DFT results

[DFT-r2SCAN] Pd4AuBi2 (C2/m): cell volume (Z = 4) = 528.6 Å³
[WC] TiZrBi (I4/mmm): cell volume (Z = 4) = 263.5 Å³
[DFT-PBE] YPdInO4 (I4mm): cell volume (14 atoms) = 180.4 Å³
[DFT-r2SCAN] ScPtAs (F-43m): cell volume (12 atoms) = 230.5 Å³, volume per atom = 19.21 Å³
[PET-OMat-S (machine-learned potential)] MoAg (R-3m): cell volume (hexagonal axes) = 99.16 Å³, number of formula units Z = 3, volume per atom = 16.53 Å³
[DFT-r2SCAN] Pb2MgMoO6 (R3): cell volume (hexagonal axes, 30 atoms) = 382.5 Å³, volume per atom = 12.75 Å³
[DFT-r2SCAN] CoRhSb6 (C2/m): cell volume (32 atoms) = 775.7 Å³
[r2SCANh] Cu2ZnPtO4 (Cmmm): cell volume = 183.2 Å³, number of atoms in the cell = 16
[DFT-r2SCAN] Y3Pd2Si3 (Cmcm): cell volume = 628.5 Å³, number of formula units Z = 4
[MS1] Li2Pd3O4 (Immm): cell volume = 201.5 Å³, number of formula units Z = 2
[DFT-r2SCAN] Hf3CN2 (Immm): cell volume = 142.2 Å³, number of atoms in the cell = 12
[DFT-PBEsol] Ti3MoAl4 (C2): cell volume (Z = 2) = 248.9 Å³
[MACE-MPA-0 (machine-learned potential)] K2AuBr4 (P4/mmm): cell volume = 258.2 Å³, number of formula units Z = 1
[vdW-DF2] LaIn2Al (P4/mmm): cell volume = 115.0 Å³, number of formula units Z = 1
[DFT-r2SCAN] NiCu2Al6 (Immm): cell volume (18 atoms) = 278.6 Å³
[DFT-r2SCAN] half-Heusler HfPdSn: cell volume = 251.9 Å³, number of atoms in the cell = 12, volume per atom = 20.99 Å³